Crystal & Symmetry & Method & Result \\
\hline
orthorhombic Ti$_{3}$Sn & - & r²SCAN & mean phonon frequency (Ti) 193 cm-1; mean phonon frequency (Sn) 139 cm-1 \\
Nb$_{3}$Rh & Pm$\bar{3}$n & r²SCAN & mean phonon frequency (Nb) 172 cm-1; mean phonon frequency (Rh) 143 cm-1 \\
Li$_{4}$(OH)$_{3}$Br & P2$_{1}$/m & r²SCAN & mean phonon frequency (Li) 417 cm-1; mean phonon frequency (O) 371 cm-1; mean phonon frequency (H) 1623 cm-1; mean phonon frequency (Br) 81 cm-1 \\
LaIr$_{2}$B$_{2}$C & I4/mmm & r²SCAN & mean phonon frequency (La) 114 cm-1; mean phonon frequency (Ir) 136 cm-1; mean phonon frequency (B) 531 cm-1; mean phonon frequency (C) 578 cm-1 \\